Calculated properties

B5AlN4P2 (#146); DFT (r2SCAN); median of the optical transition energies 7.416 eV
RbBC (#194); DFT (r2SCAN); median of the optical transition energies 2.587 eV
rhombohedral TaBiBa2O6; DFT (r2SCAN); median of the optical transition energies 7.088 eV
AlScGa4Y2N8 (#38), uniaxial [001] strain of -3%, laterally clamped; DFT (r2SCAN); median of the optical transition energies 6.589 eV